r²SCAN gives PuTlNa$_2$F$_6$ (#146) a calculated band gap of 1.24 eV.

r²SCAN predicts that Sc3GaO6 (Cmc21) has a calculated band gap of 4.56 eV.

HSE predicts that P$_2$O$_5$ (#43) has a calculated band gap of 7.63 eV. Experimentally, P2O5 (amorphous) has an optical gap of 8.6 eV (UV absorption edge).

r²SCAN predicts that Sn$_3$Pd$_2$Ce (#57) has a calculated band gap of 0.00 eV.